{"compound": "Hg3Rb5F12", "space_group": "P-62m", "method": "DFT-r2SCAN", "elastic constant (C11) [GPa]": 45.5, "elastic constant (C12) [GPa]": 25.8, "elastic constant (C13) [GPa]": 23.7, "elastic constant (C33) [GPa]": 59.4, "elastic constant (C44) [GPa]": 11.9}
{"compound": "C4H8CuN2O6", "space_group": "P2_1/c", "method": "r2SCAN+rVV10", "elastic constant (C11) [GPa]": 22.3, "elastic constant (C12) [GPa]": 11.9, "elastic constant (C13) [GPa]": 15.7, "elastic constant (C22) [GPa]": 35.7, "elastic constant (C23) [GPa]": 23.7, "elastic constant (C33) [GPa]": 45.8}
{"compound": "Nb2Te4O13", "space_group": "P-1", "method": "DFT-r2SCAN", "elastic constant (C44) [GPa]": 43.5, "elastic constant (C55) [GPa]": 37.8, "elastic constant (C66) [GPa]": 24.1, "elastic constant (C14) [GPa]": 1.2, "elastic constant (C15) [GPa]": 8.3, "elastic constant (C16) [GPa]": 3.4}
{"compound": "In5Y3S12", "space_group": "P2_1/m", "method": "DFT-r2SCAN", "elastic constant (C11) [GPa]": 122, "elastic constant (C12) [GPa]": 48.0, "elastic constant (C13) [GPa]": 50.1, "elastic constant (C22) [GPa]": 123, "elastic constant (C23) [GPa]": 30.0, "elastic constant (C33) [GPa]": 97.1}
{"compound": "TcAcSrN4", "space_group": "P2_1/m", "method": "DFT-r2SCAN", "elastic constant (C11) [GPa]": 125, "elastic constant (C12) [GPa]": 38.8, "elastic constant (C13) [GPa]": 64.3, "elastic constant (C22) [GPa]": 90.4, "elastic constant (C23) [GPa]": 37.2, "elastic constant (C33) [GPa]": 74.7}
{"compound": "Ca2BaSbAs", "space_group": "P4mm", "method": "r2SCAN+rVV10 and r2SCAN", "elastic constant (C11) [GPa]": 55.3, "elastic constant (C12) [GPa]": 12.0, "elastic constant (C13) [GPa]": 22.5, "elastic constant (C33) [GPa]": 31.1, "elastic constant (C44) [GPa]": 4.8, "elastic constant (C66) [GPa]": 19.8}
{"compound": "TiCaGeO5", "space_group": "C2/c", "method": "DFT-r2SCAN", "elastic constant (C44) [GPa]": 37.5, "elastic constant (C55) [GPa]": 94.7, "elastic constant (C66) [GPa]": 44.5, "elastic constant (C15) [GPa]": 43.5, "elastic constant (C25) [GPa]": 7.0, "elastic constant (C35) [GPa]": -15.2}
{"compound": "C20H30N10P2PtS2", "space_group": "P-1", "method": "r2SCAN+rVV10", "elastic constant (C45) [GPa]": -0.7, "elastic constant (C46) [GPa]": -2.6, "elastic constant (C56) [GPa]": 0.0}